First-principles data

compound, symmetry, theory, result
Nb2O(PO4)2, Cmce, DFT-r2SCAN, stiffness coefficient c11 287 GPa; stiffness coefficient c12 57.7 GPa; stiffness coefficient c13 73.6 GPa; stiffness coefficient c22 313 GPa; stiffness coefficient c23 167 GPa; stiffness coefficient c33 321 GPa
Li4CaAs2, R-3m, DFT-r2SCAN, stiffness coefficient c11 105 GPa; stiffness coefficient c12 19.2 GPa; stiffness coefficient c13 11.4 GPa; stiffness coefficient c33 86.9 GPa; stiffness coefficient c44 29.6 GPa; stiffness coefficient c14 0.3 GPa